Q: What does r2SCAN meta-GGA give for ZrPd9Ag2 (P4/mmm)?
A: The shortest Pd–Ag distance is 2.79 Å, the Pd–Pd nearest-neighbor distance is 2.79 Å and the shortest Zr–Pd distance is 2.79 Å.

Task: estimate the r2SCAN meta-GGA result for Ca2Pt2Cd (Immm).
Answer: Pt–Pt nearest-neighbor distance 2.65 Å, shortest Pt–Cd distance 2.75 Å and shortest Ca–Pt distance 3.01 Å

Q: What does r2SCAN meta-GGA give for Au5Ba6P (Immm)?
A: The shortest Ba–P distance is 3.36 Å and the shortest Ba–Au distance is 3.41 Å.

Q: What does r2SCAN+rVV10 give for Ca4GeBr4 (C2/m)?
A: The shortest Ca–Ge distance is 2.81 Å and the shortest Ca–Br distance is 2.97 Å.

Task: estimate the r2SCAN meta-GGA result for ZnZr4S8 (R-3m).
Answer: shortest Zr–S distance 2.56 Å and shortest Zn–S distance 2.59 Å

Task: estimate the r2SCAN meta-GGA result for Sn2InMg2 (P4/mbm).
Answer: shortest Mg–Sn distance 3.01 Å and In–In nearest-neighbor distance 3.15 Å

Task: estimate the r2SCAN+rVV10 result for C2H18N8O8P2 (P-1).
Answer: shortest H–N distance 1.01 Å, shortest H–O distance 1.03 Å, shortest C–N distance 1.32 Å and shortest P–O distance 1.51 Å

Task: estimate the r2SCAN+U+rVV10 result for TlSrCrCl6 (P-31c).
Answer: shortest Cr–Cl distance 2.37 Å, shortest Sr–Cl distance 2.89 Å and shortest Tl–Cl distance 3.13 Å

Q: What does r2SCAN+rVV10 give for NaHg2F6 (C2/m)?
A: The shortest Hg–F distance is 2.02 Å and the shortest Na–F distance is 2.19 Å.

Task: estimate the r2SCAN meta-GGA result for Sc4C2PS (P-6m2).
Answer: shortest Sc–C distance 2.32 Å, shortest Sc–S distance 2.65 Å and shortest Sc–P distance 2.74 Å

Q: What does r2SCAN meta-GGA give for Ca3MgAl8 (R3m)?
A: The Al–Al nearest-neighbor distance is 2.76 Å, the shortest Ca–Al distance is 3.22 Å and the shortest Mg–Al distance is 3.23 Å.

Task: estimate the r2SCAN meta-GGA result for Al2NiZr (Cmcm).
Answer: shortest Ni–Al distance 2.41 Å and shortest Zr–Ni distance 2.63 Å

Task: estimate the r2SCAN meta-GGA result for IrRhMnZr (F-43m).
Answer: shortest Mn–Ir distance 2.75 Å and shortest Zr–Rh distance 2.75 Å

Task: estimate the r2SCAN+rVV10 result for La9Bi5O5 (P4/n).
Answer: shortest La–O distance 2.34 Å and shortest La–Bi distance 3.32 Å

Q: What does r2SCAN+U give for YbIG (Fe5Yb3O12)?
A: The shortest Fe–O distance is 1.86 Å and the shortest Yb–O distance is 2.34 Å.

Q: What does r2SCAN+rVV10 give for C9H20ClO3PV (P-1)?
A: The shortest H–C distance is 1.09 Å, the shortest C–O distance is 1.44 Å, the shortest P–O distance is 1.54 Å, the shortest V–O distance is 1.59 Å and the shortest V–Cl distance is 2.31 Å.

Task: estimate the r2SCAN meta-GGA result for Pd2GdLaP2O2 (P4mm).
Answer: shortest Gd–O distance 2.31 Å, shortest La–O distance 2.38 Å and shortest Pd–P distance 2.39 Å

Q: What does r2SCAN meta-GGA give for CoMn3Ta2 (R-3m)?
A: The shortest Mn–Co distance is 2.41 Å and the shortest Ta–Mn distance is 2.81 Å.

Q: What does r2SCAN meta-GGA give for Sn5GaMg6 (P2/m)?
A: The shortest Mg–Ga distance is 3.06 Å and the shortest Mg–Sn distance is 3.09 Å.

Task: estimate the r2SCAN meta-GGA result for Ba2PuO5 (C2/c).
Answer: shortest Pu–O distance 1.96 Å and shortest Ba–O distance 2.61 Å

Task: estimate the r2SCAN meta-GGA result for Zn3Ce (Pnma).
Answer: Zn–Zn nearest-neighbor distance 2.49 Å and shortest Ce–Zn distance 3.06 Å

Task: estimate the r2SCAN+rVV10 result for TiKPSe5 (C2/m).
Answer: shortest P–Se distance 2.15 Å, shortest Ti–Se distance 2.43 Å and shortest K–Se distance 3.28 Å

Task: estimate the r2SCAN meta-GGA result for Ru2MgO6 (P321).
Answer: shortest Ru–O distance 1.92 Å and shortest Mg–O distance 2.01 Å

Task: estimate the r2SCAN meta-GGA result for Ba6Mg5Ag (Cmmm).
Answer: shortest Ba–Ag distance 3.61 Å and shortest Ba–Mg distance 3.64 Å

Q: What does r2SCAN+rVV10 give for Ni2BiTe3 (P-3m1)?
A: The shortest Ni–Te distance is 2.53 Å and the shortest Bi–Ni distance is 2.69 Å.

Q: What does r2SCAN meta-GGA give for V2O5 (vanadia) (P-1)?
A: The shortest V–O distance is 1.63 Å.

Task: estimate the r2SCAN meta-GGA result for ZnCu6Ni (P4/mmm).
Answer: Cu–Cu nearest-neighbor distance 2.50 Å, shortest Ni–Cu distance 2.51 Å and shortest Cu–Zn distance 2.54 Å

Task: estimate the r2SCAN meta-GGA result for Ca2La3 (R-3m).
Answer: La–La nearest-neighbor distance 3.78 Å and Ca–Ca nearest-neighbor distance 3.82 Å

Task: estimate the r2SCAN+rVV10 result for C8H6Br4 (P2_1/c).
Answer: shortest C–H distance 1.08 Å, C–C nearest-neighbor distance 1.38 Å and shortest C–Br distance 1.90 Å

Q: What does r2SCAN+rVV10 give for K2Cu2ThTe4 (C2/m)?
A: The shortest Cu–Te distance is 2.64 Å, the shortest Th–Te distance is 3.11 Å and the shortest K–Te distance is 3.47 Å.

Q: What does r2SCAN meta-GGA give for Ga2CaBa2O6 (I4/mmm)?
A: The shortest Ga–O distance is 1.90 Å, the shortest Ca–O distance is 2.47 Å and the shortest Ba–O distance is 2.76 Å.

Q: What does r2SCAN meta-GGA give for CrTiAs (P-62m)?
A: The shortest Cr–As distance is 2.45 Å and the shortest Ti–As distance is 2.68 Å.